Computed values

orthorhombic Sr<sub>4</sub>InGe<sub>3</sub> [Imm2, no. 44] by r2SCAN meta-GGA => net moment per formula unit 0.00 μB
LiMoN2 [R3m] by r2SCAN meta-GGA (remark: the magnetic order is undecided) => total magnetic moment per formula unit 0.31 μB